DFT results

| Compound | Symmetry | Method | Result | lab value |
|---|---|---|---|---|
| CuSnF6 | C2/c | DFT-r2SCAN | gap slope with pressure -4.7 meV/GPa; calculated gap slope with log volume 0.18 eV; calculated least direct gap slope with log volume 0.68 eV; log moment slope with log volume 0.00; hydrostatic bulk modulus 38.3 GPa | - |
| orthorhombic BaF2 | Pnma | DFT-r2SCAN | gap slope with pressure 21.7 meV/GPa; calculated gap slope with log volume -1.30 eV; calculated least direct gap slope with log volume -1.30 eV; hydrostatic bulk modulus 59.9 GPa | bulk modulus 79 GPa (PbCl2 type) |
| monoclinic K3LuO8P2 | P21/m, No. 11 | DFT-r2SCAN | gap slope with pressure 99.0 meV/GPa; calculated gap slope with log volume -5.69 eV; calculated least direct gap slope with log volume -5.34 eV; hydrostatic bulk modulus 57.5 GPa | - |
| monoclinic Bi2MgO4 | C2/m, No. 12 | DFT-r2SCAN | gap slope with pressure -22.5 meV/GPa; calculated gap slope with log volume 1.27 eV; hydrostatic bulk modulus 56.5 GPa | - |